DFT results

Mn3K4Br12 in I4/m
functional: DFT (r2SCAN)
largest site-resolved magnetic moment: 4.17 μ_B
μ0M: 0.00 T
energy of the lowest non-ferromagnetic order relative to the ferromagnetic state: -7 meV per magnetic atom